Computed values

Sr4MnSn3O12 (No. 229) was studied in r2SCAN+U, where its energy above hull (E_hull) equals 48 meV/atom, its crystallographic density D_x equals 6.20 g/cm3 and its formation energy with SOC equals -2.514 eV atom⁻¹. Within r2SCAN+rVV10, K2AtBr5 (P-1) is found to have an energy above hull (E_hull) of 79 meV/atom, a crystallographic density D_x of 3.83 g/cm3 and a formation energy with SOC of -1.033 eV atom⁻¹. AgGaI4 (No. 82) was studied in r2SCAN+rVV10, where its energy above hull (E_hull) equals 0.0 meV/atom, its cohesive energy equals 2.48 eV atom⁻¹, its crystallographic density D_x equals 4.95 g/cm3 and its formation energy with SOC equals -0.465 eV atom⁻¹. C17H13F4NO (No. 2) was studied in r2SCAN+rVV10, where its energy above hull (E_hull) equals 253 meV/atom, its cohesive energy equals 5.13 eV atom⁻¹ and its crystallographic density D_x equals 1.62 g/cm3. Within r2SCAN+rVV10, C16H13NO4 (P-1) is found to have an energy above hull (E_hull) of 333 meV/atom, a cohesive energy of 5.10 eV atom⁻¹ and a crystallographic density D_x of 1.52 g/cm3. Rb2CuBr7 (No. 139) was studied in r2SCAN+rVV10, where its energy above hull (E_hull) equals 45 meV/atom, its cohesive energy equals 2.54 eV atom⁻¹ and its crystallographic density D_x equals 4.03 g/cm3. Cs2TaI2Br4 (No. 139) was studied in r2SCAN+rVV10, where its energy above hull (E_hull) equals 3 meV/atom, its cohesive energy equals 3.50 eV atom⁻¹, its crystallographic density D_x equals 5.09 g/cm3 and its formation energy with SOC equals -1.414 eV atom⁻¹. (C12H10O4N2)Cl2 (No. 5) was studied in r2SCAN+rVV10, where its energy above hull (E_hull) equals 206 meV/atom, its cohesive energy equals 5.04 eV atom⁻¹ and its crystallographic density D_x equals 1.66 g/cm3. Within r2SCAN+U, Li2NiBr4 (No. 65) is found to have an energy above hull (E_hull) of 9 meV/atom and a crystallographic density D_x of 4.11 g/cm3. C16H16N2O3S (P-1) was studied in r2SCAN+rVV10, where its energy above hull (E_hull) equals 210 meV/atom, its cohesive energy equals 4.96 eV atom⁻¹ and its crystallographic density D_x equals 1.47 g/cm3. Sc2AlVO6 (No. 146) was studied in r2SCAN+U, where its energy above hull (E_hull) equals 51 meV/atom and its crystallographic density D_x equals 4.24 g/cm3. C9H11CuNO3 (No. 2) was studied in r2SCAN+rVV10, where its energy above hull (E_hull) equals 188 meV/atom, its cohesive energy equals 4.78 eV atom⁻¹ and its crystallographic density D_x equals 1.79 g/cm3.